Simulation summary

[HSE06] wurtzite GaN (space group P63mc), vacancy–magnesium defect pair (V_{Ga}–Mg_{Ga}) (remark: Mg_Ga–v_Ga(+2) can rearrange into a lower defect; the host may rearrange around Mg_Ga–v_Ga(+2); Mg_Ga–v_Ga can rearrange into a lower defect): binding energy for Fermi level at the valence band maximum (> 0 is attractive) = 1.93 eV
[r2SCAN+rVV10] C6H14F4HfN2O2 (space group C2/c): electron effective mass m_n* (density of states) = 20 m0, N_c at 300 K = 2.2e+21 cm⁻³, energy separation between the two lowest conduction bands = 0.00 eV, effective hole mass = 14 m0, valence-band density-of-states effective mass = 12 m0, VB effective density of states at 300 K = 1e+21 cm⁻³
[r2SCAN+U] Sr2Pb2Cu2RuO8Cl (space group P4/mmm): Pb 6s PDOS per atom integrated over occupied states = 1.8, occupied Pb 6s band center relative to the valence band maximum = -5.90 eV, Pb 6p PDOS per atom integrated over occupied states = 1.1, occupied Pb 6p band center relative to the valence band maximum = -3.00 eV, Cu 3d PDOS per atom integrated over occupied states = 9.2, occupied Cu 3d band center relative to the valence band maximum = -3.53 eV
[r2SCAN with HSE06 band edges] Ba3Al4O9 (space group P-1), fluorine-for-oxygen substitution, Wyckoff 2i, x = 0.04, y = 0.79, z = 0.37, growth conditions giving the defect its lowest formation energy (remark: further charges may be stable): E_form at the VBM (q = +1) = -3.37 eV, E_form at the VBM (q = -1) = 6.83 eV
[r2SCAN with spin–orbit coupling] LiCaGaF6 (space group P-31c), electrons: maximum S²σ/τ at 300 K = 3.1 ×10¹⁰ W/(m K² s)
[SevenNet-0 (machine-learned potential)] YLaPdCu (space group F-43m): min. optical phonon freq. at Γ (imag. as negative) = 32.99 1/cm
[r²SCAN] Hf3Ni7 (space group P-1): heat of formation = -0.46 eV atom⁻¹
[r²SCAN] Rh2(SeO3)3 (space group P63/m), at 300 K: median velocity of phonons carrying heat along the worst-conducting direction = 1.5 km s⁻¹, κ-weighted median phonon lifetime for transport along the least conductive direction = 42 ps